DFT results

crystal & space group & functional & result \\
\hline
K2AuH2 & I4/mmm, #139 & r2SCAN+rVV10 & volume of the conventional unit cell (10 atoms) 269.6 Å³ \\
Mo2RhC & P63/mmc, #194 & LDA & cell volume (8 atoms) 99.70 Å³ \\
SnGe & Pmna & PBEsol & unit cell volume 227.2 Å³; number of formula units Z 4; volume per atom 28.40 Å³ \\
Ti3Ir2Ga3 & P-62m, #189 & PBEsol & conventional cell volume (8 atoms) 123.7 Å³; volume per atom 15.47 Å³ \\
Cs4Cd2GeSiTe8 & Pca21, #29 & r2SCAN+rVV10 & unit cell volume (64 atoms) 2527 Å³; volume per atom 39.48 Å³ \\
Ga3AlP4 & P-4m2, #115 & PET-OMat-S (machine-learned potential) & volume of the unit cell 167.0 Å³; number of atoms in the cell 8; volume per atom 20.87 Å³ \\
GeSi3 & P-3m1, #164 & PBEsol & conventional cell volume 166.0 Å³; number of formula units Z 2 \\
Fe2RhAu & C2/m, #12 & r2SCAN & unit-cell volume 112.3 Å³; number of formula units Z 2; volume per atom 14.04 Å³ \\